crystal; space group; functional; K0 [GPa]
IrPt5Cu4; P4/mmm; PET-OMat-S (machine-learned potential); 199
Y3ScIr4; P4/mmm; PBEsol; 153
Ac3MgIr; Pnma; r2SCAN+rVV10; 35
Sr4LaIn5; P4/mmm; r2SCAN; 34
SmNiB4; Cmmm; r2SCAN; 190
AgCoIrF6; P-31c; r2SCAN+U; 54
Mg2HgZnSeTe3; P1; PET-OMat-S (machine-learned potential); 38
Cd3IrAu2; P4/mmm; PET-OMAD-S (machine-learned potential); 126
Ho2ZnS4; Pnma; r2SCAN; 73
Mg2IrAu; P4/mmm; r2SCAN; 124
Cu2InTe2S; Cc; r2SCAN+rVV10; 62
Bi4InTe7; P-3m1; r2SCAN+rVV10; 32
W2CoIr3; P21/m; r2SCAN; 330
TiPd4Cu; C2/m; r2SCAN; 179
B2 ScRu; Pm-3m; PBEsol; 157
V4Mo3Pd; P4/mmm; r2SCAN; 231